Formula & Space group & Functional & Formation energy [eV per atom] \\
\hline
cubic Ga6La & Pm-3m, cubic & r2SCAN meta-GGA & 0.18 \\
triclinic Fe5F14 & P-1, triclinic & r2SCAN+U & -2.59 \\
monoclinic Al2GaGe3 & P2/m, monoclinic & r2SCAN meta-GGA & 0.32 \\
orthorhombic YGa2ScN4 & Cmmm, orthorhombic & MACE-MPA-0 (machine-learned potential) & -0.80 \\
rhombohedral K3SbS4 & R3m, rhombohedral & r2SCAN meta-GGA & -1.07 \\
LuW2B6 & P6/mmm & r2SCAN meta-GGA & -0.39 \\
L21 GaVNi2 & - & r2SCAN+rVV10 & -0.31 \\
tetragonal Ir3ThP & I4mm, tetragonal & r2SCAN meta-GGA & -0.99 \\